With PET-OMAD-S (machine-learned potential), we obtain for Ru3AsP (P-3m1) (2 + 2 superlattice) an E_f of -0.27 eV/atom.
With r²SCAN+rVV10, we obtain for Mg2ZnCl6 (P-31m) an E_f of -1.95 eV/atom.
With PET-MAD-S 1.6 (machine-learned potential), we obtain for Ta4W2Ru3 (P-3m1) an E_f of -0.17 eV/atom.
Calculations on Mg7Sn5 (C2/m) with DFT (r2SCAN) yield an E_f of -0.09 eV/atom.
With DFT (LDA), we obtain for HfZrPtS6 (P3m1) an E_f of -1.30 eV/atom.
Calculations on Pr4MgCo (F-43m) with DFT (r2SCAN) yield an E_f of -0.03 eV/atom.
Calculations on Pd3Cu2In (P-6m2) with DFT (LDA) yield an E_f of 0.10 eV/atom.
With SevenNet-l3i5 (machine-learned potential), we obtain for MnRhPt6 (I4/mmm) an E_f of -0.20 eV/atom.
With DFT (r2SCAN), we obtain for CaYCuSe2S (Cmcm) an E_f of -1.79 eV/atom.
Calculations on Sc3Au2Zn4 (C2/m) with DFT (r2SCAN) yield an E_f of -0.58 eV/atom.
Calculations on C2SbO3 (C2/m) with MACE-MPA-0+D3(BJ) (machine-learned potential) (remark: doubtful: it relaxed to a cell whose proportions differ from the given one's by over 8%) yield an E_f of -0.99 eV/atom.
Calculations on PrNi (Cmcm) with DFT-PBEsol yield an E_f of -0.27 eV/atom. Experimentally, it has a formation enthalpy of -56.2 kJ/mol, or -0.291 eV/atom (298 K, high temperature calorimetry).